First-principles data

crystal, symmetry, method, conventional cell volume [Å³], number of atoms in the cell, volume per atom [Å³]
Cs3Au2Br, P4/mmm, PET-MAD-S 1.6 (machine-learned potential), 235.6, 6, 39.27